Computed values

[r²SCAN] Pd3LiH4 in I4/mmm: bulk modulus = 141 GPa
[r²SCAN] Rb2Gd4Cu4S9 in C2/m: effective mass of electrons = 0.86 m₀
[r2SCAN+rVV10] SnGaKTe3 in Cmcm: K 3p PDOS per atom integrated over occupied states = 6.0, potassium 3p band centre (filled states only, Fermi level at zero) = -14.84 eV, Ga 4s PDOS per atom integrated over occupied states = 1.2, gallium 4s band centre (filled states only, Fermi level at zero) = -7.37 eV, Ga 4p PDOS per atom integrated over occupied states = 1.9, Sn 5s PDOS per atom integrated over occupied states = 1.9
[PBEsol] B6NP4As in P3m1: volume = 11 Å³ per atom